hybrid DFT (HSE06) gives KGdYCl4 [No. 1] a computed minimum direct band gap of 1.24 eV. hybrid DFT (HSE06) predicts that GaSe2 [No. 58] has a computed minimum direct band gap of 0.57 eV and a computed energy gap including spin-orbit interaction of 0.46 eV. r2SCAN+rVV10 gives Au4Br3Cl [No. 35] a computed minimum direct band gap of 1.80 eV and a computed energy gap including spin-orbit interaction of 1.74 eV. HSE06+D3 predicts that Ag2MgTe2 [No. 166] has a computed minimum direct band gap of 1.37 eV, a theoretical density of 6.90 g/cm^3 and a ΔE vs. competing phases of 23 meV per atom. r2SCAN+rVV10 gives C5H4BrNO [Pna21] a computed minimum direct band gap of 3.62 eV. r2SCANh predicts that rhombohedral Bi2Se3 [No. 166] has a computed minimum direct band gap of 1.21 eV. When Bi2Se3 (R-3m) is measured, the band gap is 0.3 eV (298 K). hybrid DFT (HSE06) predicts that Rb2KSnF8 [P2/m] has a computed minimum direct band gap of 4.14 eV and a computed energy gap including spin-orbit interaction of 4.10 eV. DFT (r2SCAN) gives CaZnF4 [No. 36] a computed minimum direct band gap of 5.45 eV. hybrid DFT (HSE06) gives KCuTiTe3 [No. 11] a computed minimum direct band gap of 0.31 eV. hybrid DFT (HSE06) predicts that C13H24OS2 [No. 4] has a computed minimum direct band gap of 5.79 eV and a computed energy gap including spin-orbit interaction of 5.70 eV. hybrid DFT (HSE06) predicts that Bi(SH)S [Pnma] has a computed minimum direct band gap of 2.84 eV, a computed energy gap including spin-orbit interaction of 1.64 eV and a computed direct gap E_g,dir with spin-orbit coupling included of 2.00 eV. hybrid DFT (HSE06) predicts that Bi2MgSnO6 [No. 146] has a computed minimum direct band gap of 4.47 eV. hybrid DFT (HSE06) predicts that RbLiZnO2 [No. 119] has a computed minimum direct band gap of 4.03 eV and a computed energy gap including spin-orbit interaction of 3.93 eV. hybrid DFT (HSE06) predicts that DyTmO2(OH)2 [No. 6] (remark: 4f levels left out) has a computed minimum direct band gap of 5.76 eV. hybrid DFT (HSE06) predicts that Cs2ThI6 [Fm-3m] has a computed minimum direct band gap of 3.83 eV, a computed energy gap including spin-orbit interaction of 3.56 eV and a computed direct gap E_g,dir with spin-orbit coupling included of 3.56 eV. hybrid DFT (HSE06) gives CuZnSc2GaO6 [No. 11] a computed minimum direct band gap of 3.16 eV. hybrid DFT (HSE06) gives K2BaCaSb2 [No. 26] a computed minimum direct band gap of 1.78 eV, a computed energy gap including spin-orbit interaction of 1.62 eV and a computed direct gap E_g,dir with spin-orbit coupling included of 1.65 eV. hybrid DFT (HSE06) predicts that Li2B2S5 [No. 63] has a computed minimum direct band gap of 3.51 eV and a computed energy gap including spin-orbit interaction of 3.42 eV. hybrid DFT (HSE06) gives Ba2SiSe2S2 [No. 11] a computed minimum direct band gap of 3.82 eV and a computed energy gap including spin-orbit interaction of 3.67 eV. hybrid DFT (HSE06) gives ZrMo2O8 [P-31c] a computed minimum direct band gap of 4.62 eV. hybrid DFT (HSE06) gives Cd4Be3Si3O12Te [No. 218] a computed minimum direct band gap of 4.27 eV, a computed energy gap including spin-orbit interaction of 4.11 eV and a computed direct gap E_g,dir with spin-orbit coupling included of 4.12 eV. hybrid DFT (HSE06) predicts that MgZn2WO6 [No. 146] has a computed minimum direct band gap of 4.51 eV, a computed energy gap including spin-orbit interaction of 4.13 eV and a computed direct gap E_g,dir with spin-orbit coupling included of 4.43 eV. hybrid DFT (HSE06) predicts that TiSnO4 [No. 35] has a computed minimum direct band gap of 3.61 eV and a computed energy gap including spin-orbit interaction of 3.61 eV. r2SCAN0 gives CaHgO2 [No. 63] a computed minimum direct band gap of 4.84 eV, a theoretical density of 5.46 g/cm^3 and a ΔE vs. competing phases of 63 meV per atom. hybrid DFT (HSE06) predicts that MgW2O6 [No. 136] has a computed minimum direct band gap of 2.31 eV and a computed energy gap including spin-orbit interaction of 1.95 eV. hybrid DFT (HSE06) predicts that Cs3Cu3P2 [No. 166] has a computed minimum direct band gap of 2.04 eV and a computed energy gap including spin-orbit interaction of 1.87 eV. hybrid DFT (HSE06) gives Cs4YF7 [No. 12] a computed minimum direct band gap of 7.00 eV and a computed energy gap including spin-orbit interaction of 6.91 eV. DD-RSH-CAM with spin-orbit coupling gives Pb2V2O5(SeO3)2 [P-1] (on the r2SCAN structure) a computed minimum direct band gap of 4.69 eV. hybrid DFT (HSE06) gives CaWO4 [No. 36] a computed minimum direct band gap of 4.01 eV, a computed energy gap including spin-orbit interaction of 3.63 eV and a computed direct gap E_g,dir with spin-orbit coupling included of 3.93 eV. hybrid DFT (HSE06) gives Rb2Fe4O7 [No. 162] a computed minimum direct band gap of 3.39 eV. HSE06+D3 predicts that AgAlGe2P4 [No. 82] has a computed minimum direct band gap of 1.79 eV and a theoretical density of 4.21 g/cm^3. r2SCANh predicts that Rb5Li6B11O22 [C2] (on the r2SCAN structure) has a computed minimum direct band gap of 5.98 eV.